First-principles data

## TaNiGa [P-62m]
PBEsol results
formation energy: -0.37 eV per atom

## GeSb4Se4 [P-3m1]
r2SCAN+rVV10 results
electrons per atom (filled shells, Ge 4s): 1.9
band centre from the Fermi level (filled shells, Ge 4s): -7.60 eV
electrons per atom (filled shells, Ge 4p): 1.9
electrons per atom (filled shells, Sb 5s): 1.9
band centre from the Fermi level (filled shells, Sb 5s): -9.09 eV
electrons per atom (filled shells, Sb 5p): 2.8

## RbGaBiH [P3m1]
MS2 results
volume: 27.8 Å³ per atom

## Ta2Be3Al [P6_3/mmc]
r2SCAN results
resistivity times mean free path along worst axis: 22.0 ×10⁻¹⁶ Ω m²